Calculated properties

Within DFT (r2SCAN), BaMgCu in P4/nmm, no. 129 is found to have a unit-cell volume of 182.0 Å³ and a number of formula units Z of 2.
Within DFT (r2SCAN), CaYP7O20 in C2/c, no. 15 is found to have a unit-cell volume of 1754 Å³ and a number of formula units Z of 4.
Within DFT (r2SCAN), Mg3STe2 in Imm2, no. 44 is found to have a unit-cell volume (Z = 2) of 355.4 Å³.
Au2Ag7Ga2 in C2/m, no. 12 was studied in MACE-MPA-0 (machine-learned potential), where its unit-cell volume (Z = 2) equals 398.3 Å³.